- CsAgPaTe$_4$ (space group P2$_1$/m): r²SCAN+rVV10 convex hull distance ΔE$_{hull}$ 41 meV/atom, cohesive energy 3.81 eV per atom, electronic DOS g(E$_F$) 0.19 per eV per atom, unrenormalized Sommerfeld coefficient γ$_0$ 3.15 mJ/(mol K²), mass per unit volume 6.87 g/cc, ΔH$_f$ (incl. SOC) -0.847 eV per atom
- ScIrNiGa (space group P6$_3$mc): PBEsol+DMFT electronic specific-heat coefficient γ 5.952 mJ/(mol K²)